Computed values

LDA+U predicts that hexagonal La$_{3}$O$_{8}$ (No. 189) has a volume of the unit cell of 186.4 Å³, a number of formula units Z of 1 and a volume per atom of 16.94 Å³.
r²SCAN predicts that orthorhombic NbMnSi (No. 62) has a cell volume V of 169.3 Å³ and a number of atoms in the cell of 12.
PET-OMat-S (machine-learned potential) gives In8SeSTe6 (Cmm2) a volume of the unit cell of 1040 Å³, a number of atoms in the cell of 32 and a volume per atom of 32.51 Å³.
SevenNet-l3i5 (machine-learned potential) predicts that tetragonal Al$_{4}$NbC$_{5}$ (No. 87) has a volume of the conventional unit cell of 203.1 Å³, a number of formula units Z of 2 and a volume per atom of 10.15 Å³.
TM predicts that tetragonal ScHf$_{2}$Pt$_{3}$ (No. 123) has a conventional cell volume of 107.2 Å³, a number of formula units Z of 1 and a volume per atom of 17.87 Å³.
SevenNet-l3i5 (machine-learned potential) predicts that trigonal MnNiAs$_{2}$ (No. 164) (remark: not the ground state) has a volume of the conventional unit cell (4 atoms) of 61.09 Å³.
PBE gives orthorhombic Ag$_{2}$NiSn (No. 59) a conventional cell volume (8 atoms) of 136.8 Å³.
r²SCAN+rVV10 gives triclinic LiCu$_{8}$ (No. 2) a volume of the unit cell (9 atoms) of 102.1 Å³ and a volume per atom of 11.34 Å³.
r²SCAN+rVV10 predicts that rhombohedral HgSe (No. 167) has a cell volume V (hexagonal axes) of 1340 Å³ and a number of formula units Z of 18.
r²SCAN gives KCuMnTe2 (P4/nmm) a cell volume (10 atoms) of 281.8 Å³.
rev-vdW-DF2 gives hexagonal MnBr$_{2}$ (No. 186) a unit cell volume (6 atoms) of 158.8 Å³.
r²SCAN predicts that orthorhombic Pt$_{5}$In$_{3}$ (No. 71) has a unit cell volume (Z = 2) of 294.6 Å³.
LDA gives Ba2BiSbO6 (C2/m) a cell volume V (Z = 2) of 308.4 Å³.
PBEsol predicts that hexagonal Ti$_{2}$SiPb (No. 187) has a unit cell volume of 76.84 Å³, a number of atoms in the cell of 4 and a volume per atom of 19.21 Å³.
PET-OMat-S (machine-learned potential) predicts that rhombohedral In$_{5}$Cl$_{9}$ (No. 167) has a volume of the conventional unit cell (hexagonal axes, 84 atoms) of 2676 Å³.
r²SCAN+U gives rhombohedral CrMoF$_{6}$ (No. 148) a unit cell volume (hexagonal axes, Z = 3) of 308.6 Å³.
PBEsol predicts that TiNbMo4 (F-43m) has a cell volume V of 398.3 Å³ and a number of formula units Z of 4.
MS-PBEl predicts that triclinic AlPO$_{2}$Se$_{2}$ (No. 1) has a unit cell volume of 134.2 Å³ and a number of formula units Z of 1.
r²SCAN predicts that RaPbO3 (Imma) has a conventional cell volume (20 atoms) of 326.6 Å³.
PBEsol predicts that hexagonal Re (No. 194) has a unit cell volume of 58.19 Å³ and a number of atoms in the cell of 4.
PBEsol gives tetragonal SrAgGe$_{3}$ (No. 107) a volume of the conventional unit cell of 214.1 Å³ and a number of formula units Z of 2.
r²SCAN gives rhombohedral La$_{2}$Cu$_{15}$Al$_{2}$ (No. 166) a cell volume (hexagonal axes, 57 atoms) of 818.5 Å³.
r²SCAN+rVV10 predicts that Ag2Ta2Se5 (P21/m) has a conventional cell volume of 387.7 Å³ and a number of formula units Z of 2.
r²SCAN predicts that monoclinic Cs$_{3}$RbPb$_{4}$ (No. 9) has a cell volume V of 1602 Å³ and a number of atoms in the cell of 32.